{"compound": "CsNaTiO3", "space_group": "Cmcm", "system": "V_Cs center", "method": "r2SCAN with HSE06 band edges", "remark": "further charges may be stable", "acceptor level (0/-) above Ev [eV]": 0.86, "acceptor level (0/-) below Ec [eV]": 4.30}
{"compound": "2H-CuScO2", "space_group": "P63/mmc", "system": "N on O's site", "method": "r2SCAN with HSE06 band edges", "remark": "further charges may be stable", "acceptor level (0/-) above Ev [eV]": 0.80, "acceptor level (0/-) below Ec [eV]": 2.86}
{"compound": "amorphous O-La-Hf (18.2 at.% La and 18.2 at.% Hf, balance O)", "system": "Ge_Hf center, average over sites", "method": "hybrid DFT (HSE06)", "remark": "this method failed its lab check; a learned potential made the glass", "transition level (0/2-) above Ev [eV]": 3.56, "transition level (0/2-) below Ec [eV]": 1.77}
{"compound": "rock-salt lead(II) telluride", "space_group": "Fm-3m", "system": "V_Pb center", "method": "r2SCAN+rVV10 with HSE06 band edges", "remark": "further charges may be stable", "transition level (2+/2-) above Ev [eV]": 0.08, "transition level (2+/2-) below Ec [eV]": 1.06}
{"compound": "LiMg4Os2H13", "space_group": "P63/mmc", "system": "Li_i center", "method": "hybrid DFT (HSE06)", "remark": "further charges may be stable", "donor level (+/0) above Ev [eV]": 4.09, "donor level (+/0) below Ec [eV]": 0.50}
{"compound": "CsLiHgS2", "space_group": "Cmme", "system": "Cs_Hg center", "method": "r2SCAN+rVV10 with HSE06 band edges", "acceptor level (0/-) above Ev [eV]": 2.00, "acceptor level (0/-) below Ec [eV]": 1.49}
{"compound": "amorphous O-Zr (33.3 at.% Zr, balance O)", "system": "V_O center, average over sites", "method": "hybrid DFT (HSE06)", "remark": "this method failed its lab check; a learned potential made the glass", "transition level (2+/-) above Ev [eV]": 4.41, "transition level (2+/-) below Ec [eV]": 0.80}
{"compound": "YAgSnS3", "space_group": "Pnma", "system": "V_S center, 4c lattice site at (0.39, 0.25, 0.05) in reduced coordinates", "method": "hybrid DFT (HSE06)", "remark": "further charges may be stable", "transition level (2+/0) above Ev [eV]": 1.17, "transition level (2+/0) below Ec [eV]": 0.64}
{"compound": "Y2ScInS6", "space_group": "R3", "system": "In vacancy", "method": "r2SCAN with HSE06 band edges", "remark": "further charges may be stable", "transition level (3+/+) above Ev [eV]": 0.46, "transition level (3+/+) below Ec [eV]": 2.19, "transition level (+/-) above Ev [eV]": 1.13, "transition level (+/-) below Ec [eV]": 1.52, "transition level (-/3-) above Ev [eV]": 1.27, "transition level (-/3-) below Ec [eV]": 1.38}
{"compound": "Cd3BeS4", "space_group": "P-43m", "system": "N_S center", "method": "hybrid DFT (HSE06)", "triple donor level (3+/2+) above Ev [eV]": 0.42, "triple donor level (3+/2+) below Ec [eV]": 2.33, "double donor level (2+/+) above Ev [eV]": 0.63, "double donor level (2+/+) below Ec [eV]": 2.13, "transition level (+/-) above Ev [eV]": 0.79, "transition level (+/-) below Ec [eV]": 1.97}
{"compound": "ordered AgGaSe1.5S0.5", "space_group": "C2", "system": "V_Ga center", "method": "hybrid DFT (HSE06)", "remark": "further charges may be stable", "donor level (+/0) above Ev [eV]": 0.47, "donor level (+/0) below Ec [eV]": 1.17, "acceptor level (0/-) above Ev [eV]": 0.56, "acceptor level (0/-) below Ec [eV]": 1.08, "transition level (-/3-) above Ev [eV]": 1.19, "transition level (-/3-) below Ec [eV]": 0.45}
{"compound": "NaErS2", "space_group": "R-3m", "system": "Na_Er center", "method": "r2SCAN with HSE06 band edges", "remark": "4f levels left out", "double acceptor level (-/2-) above Ev [eV]": 0.85, "double acceptor level (-/2-) below Ec [eV]": 2.40}